Calculated properties

| formula | symmetry | theory | remark | mixing energy relative to HfSnS₄ and HfSnTe₄ in the C2/m structure [meV/atom] |
|---|---|---|---|---|
| Sn₂Hf₂Te₅S₃ | P1, no. 1 | BEEF-vdW | doubtful: it includes the strain energy of another functional's geometry | -11.92 |